{"formula": "BaSc3Ru2Ge", "sg": "I4/mmm", "xc": "r2SCAN", "cell volume (28 atoms) [Å³]": 605.9}
{"formula": "thallium orthosilicate", "sg": "I4_1/a", "xc": "r2SCAN", "volume of the conventional unit cell (Z = 4) [Å³]": 825.1}
{"formula": "ScMnGa", "sg": "P4_122", "xc": "r2SCAN", "unit cell volume (12 atoms) [Å³]": 204.0}
{"formula": "BePb2Zn2Te5", "sg": "R3m", "xc": "HSE06", "unit cell volume (hexagonal axes, Z = 3) [Å³]": 999.0}
{"formula": "Ba3MgTe4", "sg": "Pm-3m", "xc": "LDA", "unit cell volume [Å³]": 301.1, "number of formula units Z": 1}
{"formula": "Nb2FeCo", "sg": "Cm", "xc": "r2SCAN", "unit-cell volume (40 atoms) [Å³]": 577.6}
{"formula": "kagome LuMn6Sn6", "xc": "PBEsol", "unit cell volume [Å³]": 218.8, "number of atoms in the cell": 13}
{"formula": "zinc metatitanate", "sg": "I4/mcm", "xc": "PET-OMAD-S (machine-learned potential)", "cell volume V (20 atoms) [Å³]": 206.3}
{"formula": "CrNb2O6", "sg": "P42/mnm", "xc": "r2SCAN+U", "unit-cell volume (Z = 2) [Å³]": 200.9}
{"formula": "ZrTaCo3Ni", "sg": "R3m", "xc": "PBEsol", "unit cell volume (hexagonal axes) [Å³]": 228.9, "number of atoms in the cell": 18, "volume per atom [Å³]": 12.71}
{"formula": "Ga3PO7", "sg": "R3m", "xc": "SevenNet-0 (machine-learned potential)", "unit cell volume (hexagonal axes, 33 atoms) [Å³]": 379.2}
{"formula": "MgSn2F6", "sg": "Pmn2_1", "xc": "r2SCAN", "conventional cell volume (18 atoms) [Å³]": 278.1}
{"formula": "InAlP2", "sg": "P-4m2", "xc": "GFN1-xTB (tight binding)", "unit cell volume (8 atoms) [Å³]": 190.6}
{"formula": "In2Ag2Sn3", "sg": "I4/mmm", "xc": "PBEsol", "conventional cell volume (Z = 2) [Å³]": 321.0}
{"formula": "TiPdAl", "sg": "P6_3/mmc", "xc": "EAM (force field)", "volume of the unit cell [Å³]": 102.0, "number of atoms in the cell": 6, "volume per atom [Å³]": 17.00}
{"formula": "HgZn3S2Se2", "sg": "P3m1", "xc": "LDA", "unit cell volume (8 atoms) [Å³]": 173.4}
{"formula": "PtAg", "sg": "P4/mmm", "xc": "PBEsol", "cell volume V (2 atoms) [Å³]": 31.43}
{"formula": "InGaAsSb", "sg": "P3m1", "xc": "PET-OMAD-S (machine-learned potential)", "unit-cell volume [Å³]": 114.1, "number of formula units Z": 1}
{"formula": "MgYCu2", "sg": "Fm-3m", "xc": "r2SCAN", "unit-cell volume [Å³]": 289.8, "number of atoms in the cell": 16, "volume per atom [Å³]": 18.11}
{"formula": "Ti3PtZn2", "sg": "P-3m1", "xc": "r2SCAN+D3(BJ)-ATM", "unit cell volume [Å³]": 91.27, "number of atoms in the cell": 6}
{"formula": "CsRb2ReO4", "sg": "I-4", "xc": "PBEsol+U", "unit cell volume [Å³]": 344.9, "number of formula units Z": 2}
{"formula": "TlAg6Te3", "sg": "P63", "xc": "PBE", "unit-cell volume (Z = 2) [Å³]": 508.2}
{"formula": "CoRh2SeS3", "sg": "R-3m", "xc": "PBEsol", "volume of the conventional unit cell (hexagonal axes, Z = 6) [Å³]": 671.4}
{"formula": "BiB3O6", "sg": "R3", "xc": "HSE06", "conventional cell volume (hexagonal axes) [Å³]": 375.3, "number of atoms in the cell": 30}
{"formula": "Ag3VS3Se", "sg": "R3m", "xc": "r2SCAN+SOC", "unit cell volume (hexagonal axes) [Å³]": 654.2, "number of formula units Z": 3}
{"formula": "Au4InSnSb2", "sg": "I4/mmm", "xc": "r2SCAN", "unit-cell volume (16 atoms) [Å³]": 369.3, "volume per atom [Å³]": 23.08}
{"formula": "hexagonal ditantalum nitride", "sg": "P-31m", "xc": "PBE", "cell volume V [Å³]": 121.4, "number of formula units Z": 3}
{"formula": "B8 aluminium phosphide", "xc": "HSE06", "conventional cell volume (Z = 2) [Å³]": 63.58}
{"formula": "Ca2Sn2SeS3", "sg": "I4/mmm", "xc": "PBEsol", "cell volume V [Å³]": 382.4, "number of atoms in the cell": 16, "volume per atom [Å³]": 23.90}
{"formula": "InSiS3", "sg": "P-31m", "xc": "PET-MAD-S 1.6+D3(BJ) (machine-learned potential)", "cell volume V (10 atoms) [Å³]": 215.9}
{"formula": "B2Al4As5P", "sg": "P3m1", "xc": "r2SCAN", "unit cell volume [Å³]": 233.6, "number of atoms in the cell": 12}
{"formula": "Hf4BN2", "sg": "Cmcm", "xc": "r2SCAN", "unit cell volume (Z = 4) [Å³]": 380.5}